Calculated properties

Calculations on NiPd5 (Cmmm) with r²SCAN yield a Js of 0.40 T.
With r²SCAN, we obtain for Ce6ZnSi2S14 (P3) a Js of 0.13 T.
Calculations on Ni5RhGa2 (No. 55) with r²SCAN yield a Js of 0.31 T and a spin polarization at the Fermi level of -51 %.
Calculations on Cr3Ta8O24 (No. 25) with r2SCAN+U yield a Js of 0.085 T and a spin polarization at the Fermi level of -1 %.
Calculations on Y3NiSi3 (No. 12) with r²SCAN yield a Js of 0.020 T and a spin polarization at the Fermi level of -22 %.
Calculations on RbCeMgBr6 (P-31c) with r2SCAN+U yield a Js of 0.034 T.
With r²SCAN, we obtain for Ti4MnPd15 (P4/mmm) a Js of 0.18 T and a spin polarization at the Fermi level of 13 %.
With r²SCAN, we obtain for Ti5FeCo6 (No. 71) a Js of 0.68 T and a spin polarization at the Fermi level of 58 %.
With r²SCAN, we obtain for La2Zn2Ga (No. 12) a Js of 0.057 T and a spin polarization at the Fermi level of -14 %.
With r²SCAN, we obtain for Sc6Fe2Te (Immm) a Js of 0.070 T and a spin polarization at the Fermi level of -17 %.
With r2SCAN+rVV10, we obtain for RbAm2SbS8 (Cm) a Js of 0.38 T and a spin polarization at the Fermi level of 100 %.
With r²SCAN, we obtain for Cr5SnSe8 (Cm) a Js of 0.61 T and a spin polarization at the Fermi level of 100 %.
With r²SCAN, we obtain for Fe3Ni12Si (No. 123) a Js of 1.14 T and a spin polarization at the Fermi level of -55 %.
With r²SCAN, we obtain for Hf6InBi (No. 200) a Js of 0.061 T and a spin polarization at the Fermi level of 0.0 %.
Calculations on TlNp2Cl7 (No. 12) with r2SCAN+U yield a Js of 0.28 T.
Calculations on CuFe2(PO4)3 (No. 15) with r2SCAN+U yield a Js of 0.44 T and a spin polarization at the Fermi level of 59 %.